{"compound": "Ba4La2Cu6O13", "space_group": "Fmmm", "method": "r2SCAN and HSE06", "highest polar LO phonon frequency [cm⁻¹]": 676}
{"compound": "BaSrMgSbP", "space_group": "Cmc21", "method": "r2SCAN and r2SCAN+rVV10", "highest polar LO phonon frequency [cm⁻¹]": 316}
{"compound": "RbMoO(PO4)Cl", "space_group": "#129", "method": "r2SCAN+U and HSE06", "highest polar LO phonon frequency [cm⁻¹]": 1170}
{"compound": "Rb2CrF6", "space_group": "#225", "method": "r2SCAN+U and HSE06", "highest polar LO phonon frequency [cm⁻¹]": 673}
{"compound": "Ca3Te2Se", "space_group": "#71", "method": "r2SCAN and r2SCAN+rVV10", "highest polar LO phonon frequency [cm⁻¹]": 242}
{"compound": "TlAuCl4", "space_group": "#15", "method": "r2SCAN and r2SCAN+rVV10", "highest polar LO phonon frequency [cm⁻¹]": 358}
{"compound": "Y3ScO6", "space_group": "#206", "method": "DFT (r2SCAN)", "highest polar LO phonon frequency [cm⁻¹]": 634}
{"compound": "SrIn2N2", "space_group": "#194", "method": "DFT (r2SCAN)", "highest polar LO phonon frequency [cm⁻¹]": 515}
{"compound": "CrCl2", "space_group": "#58", "method": "r2SCAN+U and HSE06", "highest polar LO phonon frequency [cm⁻¹]": 367}
{"compound": "HoCuS2", "space_group": "#62", "method": "DFT (r2SCAN)", "highest polar LO phonon frequency [cm⁻¹]": 370}
{"compound": "SrAl2(P2O7)2", "space_group": "#2", "method": "DFT (r2SCAN)", "highest polar LO phonon frequency [cm⁻¹]": 1308}
{"compound": "Na3P3O6N3H3·H2O", "space_group": "#5", "method": "DFT (r2SCAN)", "highest polar LO phonon frequency [cm⁻¹]": 3434}